hybrid DFT (HSE06) predicts that monoclinic AlNbO$_4$ (No. 12) has a formation energy from the elements of -2.95 eV atom⁻¹.